First-principles data

HfSeTe [Cm], sheet, 2 layers by HISS (remark: doubtful: this k-mesh is coarse for a metal) -> surface IP 5.35 eV
(11-20) ordered ZnSe0.8S0.2 surface [R3m], Zn5Se4S termination above Zn5Se4S, from the bulk band edges by r2SCAN -> surface IP 5.94 eV
copper zinc iodide Cu2ZnI4 [I-42m], (101) surface plane, t_film = 5.3 Å by PBEsol -> surface IP 5.31 eV
C20H28CoNa2O26 [P-1], (110) surface, ending in HO3 over CH5O, from the bulk band edges by HSE06 -> surface IP 6.68 eV
(10-14) SrZn(CO3)2 surface [R-3], O termination above O and C, from the bulk band edges by r2SCAN -> surface IP 6.41 eV
(100) silicon(IV) selenide surface [P2_1/c], 2 Se termination above Si, from the bulk band edges by HSE06 -> surface IP 6.44 eV
(110) indium(II) sulfide surface [Pnnm], S termination above S and In, from the bulk band edges by HSE06 -> surface IP 6.24 eV
SrAg2SnSe2S2 [C2], (20-1) surface, ending in half a plane of Sr over S, from the bulk band edges by HSE06 -> surface IP 3.70 eV